Computed values

formula  space group  case  method  result
C$_{12}$H$_9$Br$_2$O$_4$P  Pc  -  r2SCAN  r2SCAN E$_g$ w/o SOC 4.24 eV
LiGa(NH2)4  P21  -  r2SCAN+rVV10  switching energy barrier ΔE (upper limit) 442 meV per atom; polar well depth ΔE per atom (upper bound) 8.5 meV per atom; energy of the nonpolar reference structure relative to the polar phase 8.5 meV per atom
Ba3 Nb2 O9 Zn1  P$\bar{3}$m1  300 K  r2SCAN  50% thermal conductivity accumulation frequency at 100 nm grain size 95 cm-1; 90% thermal conductivity accumulation frequency at 100 nm grain size 326 cm-1
Ag1 Mo1 Ni2  Pmm2  -  PBEsol  mean atomic volume 13.0 Å³ per atom